DFT results

DFT (r2SCAN) predicts that Y₂CrMoCSi₂(010) in Cm (9.3 Å thick film) has an average distance from each atom to its closest neighbor of 2.224 Å, an extent of the slab's atomic coordinates along the surface normal of 7.787 Å and a minimum distance between any two atoms of 1.822 Å.
DFT (r2SCAN) gives the (100) face of Rh-In-Sn compound Rh₂InSn in I4/mmm (8.7 Å thick film) an average distance from each atom to its closest neighbor of 2.718 Å, an extent of the slab's atomic coordinates along the surface normal of 6.965 Å and a minimum distance between any two atoms of 2.651 Å.
DFT (PBEsol) predicts that the technetium silver fluoride TcAgF₆ in R-3 (remark: doubtful) has an average distance from each atom to its closest neighbor of 1.943 Å, a unit cell dimension a of 5.272 Å and a mean bond length between the Tc site and its 6 nearest neighbours of 1.884 Å.
DFT (r2SCAN) gives the (11-20) surface of ScCo2ZnGe2 in P-3m1 (5.9 Å film) an average distance from each atom to its closest neighbor of 2.417 Å, an extent of the slab's atomic coordinates along the surface normal of 4.319 Å and a minimum distance between any two atoms of 2.313 Å.
DFT (r2SCAN) gives the Y-Co-Ga compound Y₂CoGa₃ in Cm (lattice parameters set to Y₂CoSn₃ values) an average distance from each atom to its closest neighbor of 2.676 Å and an average first-shell bond length around the Ga site of 2.513 Å.
DFT (r2SCAN) predicts that the (001) face of Cr-Ag compound CrAg₈ in I4/mmm (4.1 Å thick film) has an average distance from each atom to its closest neighbor of 2.852 Å, an extent of the slab's atomic coordinates along the surface normal of 1.998 Å and a minimum distance between any two atoms of 2.850 Å.
hybrid DFT (HSE06) gives the scandium oxide Sc₂O₃ in Pbca (+3.6% (100) biaxial strain, out-of-plane dimension fixed) an average distance from each atom to its closest neighbor of 2.081 Å, a shortest center-to-vertex distance in the O coordination polyhedron of 2.075 Å and a distance from oxygen to the furthest atom in its first coordination sphere of 2.336 Å.
hybrid DFT (HSE06) predicts that Ba₅N₂SeS in Cm (lattice parameters set to Sr₅N₂SeS values) has an average distance from each atom to its closest neighbor of 2.666 Å and an average first-shell bond length around the Ba site of 2.658 Å.
DFT (r2SCAN) gives the (001) face of Nb-W-Mo compound Nb₃WMo₂ in Imma (6.8 Å thick film) an average distance from each atom to its closest neighbor of 2.747 Å, an extent of the slab's atomic coordinates along the surface normal of 4.491 Å and a minimum distance between any two atoms of 2.728 Å.
DFT (r2SCAN) predicts that the Hf-Cu compound HfCu₂ in P6/mmm (+2.25% (0001) biaxial strain, out-of-plane dimension fixed) has an average distance from each atom to its closest neighbor of 2.620 Å, a shortest center-to-vertex distance in the Cu coordination polyhedron of 2.494 Å and a distance from copper to the furthest atom in its first coordination sphere of 2.494 Å.
DFT (r2SCAN) predicts that Sr₂NiSeO₆ in I4/m (lattice parameters set to Sr₂NiTeO₆ values) has an average distance from each atom to its closest neighbor of 2.029 Å and a mean bond length between the Se site and its 6 nearest neighbours of 1.844 Å.
DFT (r2SCAN) predicts that the (001) face of Ta-Nb compound TaNb₂ in I4/mmm (9.8 Å thick film) has an average distance from each atom to its closest neighbor of 2.795 Å, an extent of the slab's atomic coordinates along the surface normal of 7.967 Å and a minimum distance between any two atoms of 2.767 Å.
hybrid DFT (HSE06) gives the strontium lead selenide SrPb₄Se₅ in Immm (lattice parameters set to SrSn₄Se₅ values) an average distance from each atom to its closest neighbor of 3.034 Å and a mean bond length between the Pb site and its 6 nearest neighbours of 3.039 Å.
r2SCAN+D3(BJ) gives HfSnSe₂Te₂ in Pm (-3% (001) biaxial strain, out-of-plane dimension fixed) an average distance from each atom to its closest neighbor of 2.733 Å, a shortest center-to-vertex distance in the Se coordination polyhedron of 2.574 Å and a distance from selenium to the furthest atom in its first coordination sphere of 2.800 Å.
hybrid DFT (HSE06) predicts that the (001) face of calcium manganese fluoride CaMnF₆ in Fm-3m (12.1 Å thick film) has an average distance from each atom to its closest neighbor of 1.852 Å, an extent of the slab's atomic coordinates along the surface normal of 11.75 Å and a minimum distance between any two atoms of 1.739 Å.
DFT (PBEsol) predicts that the Eu-Cu-Sn compound EuCu₂Sn₂ in C2/m (lattice parameters set to CaCu₂Sn₂ values) has an average distance from each atom to its closest neighbor of 2.666 Å and a mean bond length between the Eu site and its 16 nearest neighbours of 3.419 Å.